[PBEsol] Mg2HfGe3O10 (Cm): volume of the unit cell = 364.0 Å³, number of formula units Z = 2, volume per atom = 11.37 Å³
[r2SCAN+rVV10] SrMnSnS₄ (Fdd2): cell volume = 5593 Å³, number of formula units Z = 32, volume per atom = 24.97 Å³
[r2SCAN] RuAg (P3m1): unit cell volume (Z = 3) = 92.43 Å³, volume per atom = 15.40 Å³
[PBEsol] In₅PAs₃Sb (R3m): cell volume (hexagonal axes, 30 atoms) = 865.6 Å³
[PBEsol] Hf₂PtNiSi₂ (P2₁/m): volume of the unit cell = 180.0 Å³, number of atoms in the cell = 12
[r2SCAN+rVV10] Ba₂CeAlS₅ (Cmc2₁): volume of the unit cell (36 atoms) = 969.1 Å³
[rev-vdW-DF2] tiemannite (HgSe): unit cell volume = 239.8 Å³, number of formula units Z = 4
[r2SCAN] Pd4Au5 (Immm): unit cell volume = 293.8 Å³, number of formula units Z = 2
[PBE+rVV10L] AgBr (Fm3̄m): unit-cell volume (8 atoms) = 192.6 Å³
[r2SCAN] Y₄MoFe₇Si₈ (C2): cell volume = 634.8 Å³, number of atoms in the cell = 40
[PBE] EuIrGa₂ (Cmcm): cell volume = 324.0 Å³, number of atoms in the cell = 16
[PBEsol] NbRu2Zn (Fm-3m): conventional cell volume (16 atoms) = 228.3 Å³